Fe2AlCrO6 (space group Pna21) | r2SCAN+U | density 4.67 g/cm³ | energy above competing phases 17 meV/atom
amorphous Sb29Te71 | r2SCAN+rVV10 (remark: a learned potential made the glass) | density 5.869 g/cm³ | Young's modulus 20.978 GPa | mean coordination 2.523 | mean bond length 2.895 Å | formation energy 0.027 eV/atom
Ag13CuIn7Ga7O28 (space group P3) | r2SCANh | density 7.22 g/cm³
BaTiP2 (space group P4/nmm) | DFT (r2SCAN) | density 4.00 g/cm³ | energy above competing phases 23 meV/atom | cohesive energy 4.63 eV/atom | states at Fermi level 0.07 per eV per atom
ZrHf2Zn3 (space group P4/mmm) | DFT-PBEsol | density 10.21 g/cm³ | mean distance to the nearest neighbour 2.822 Å | lattice constant a 3.267 Å | lattice constant c 9.816 Å | mean distance from the Hf site to its 14 nearest neighbours 3.011 Å
ScZrN2 (space group P4/mmm) | DFT (r2SCAN) | density 5.83 g/cm³ | energy above competing phases -7 meV/atom | cohesive energy 6.93 eV/atom | states at Fermi level 0.21 per eV per atom
BiSbS (space group Cm) | r2SCAN+rVV10 | density 7.07 g/cm³ | energy above competing phases 29 meV/atom | cohesive energy 3.03 eV/atom | states at Fermi level 0.07 per eV per atom
Fe8Al3 (space group R-3m) | DFT (r2SCAN) | density 6.55 g/cm³ | energy above competing phases 25 meV/atom | cohesive energy 4.55 eV/atom | states at Fermi level 0.73 per eV per atom